Formula; Space group; Functional; N(EF) [per eV per atom]
Zr4C3As; P63/mmc; r2SCAN; 0.23
Pt-Sn-Bi compound Pt4Sn12Bi; Im-3; r2SCAN; 0.59